First-principles data

We ran GGA-PBEsol on Al₃InSb₄ [Pm-3m] and found that its volume of the conventional unit cell (8 atoms) is 194.6 Å³ and its volume per atom is 24.32 Å³.
We ran r²SCAN on La₂HfO₄ [R-3m] and found that its volume of the conventional unit cell (hexagonal axes) is 4038 Å³, its number of atoms in the cell is 231 and its volume per atom is 17.48 Å³.
We ran DFT-LDA on defect chalcopyrite cadmium thiogallate [I-4] and found that its unit cell volume is 298.3 Å³ and its number of formula units Z is 2.
When NiRu₃Si₈ [Pm-3m] is calculated with r²SCAN, the cell volume (Z = 1) is 172.3 Å³.
When Pr₂CuFeO₆ [P2₁/c] is calculated with r²SCAN+U+rVV10, the volume of the unit cell (Z = 2) is 232.2 Å³.
We ran r²SCAN on Ca2SbAs [P212121] and found that its cell volume V is 473.4 Å³ and its number of formula units Z is 4.
We ran PET-OMAD-S+D3(BJ) (machine-learned potential) on AlVO4 [Cmcm] and found that its cell volume (Z = 4) is 252.8 Å³.
We ran HSE on Sc₆C [P-31m] and found that its cell volume V (7 atoms) is 156.6 Å³ and its volume per atom is 22.37 Å³.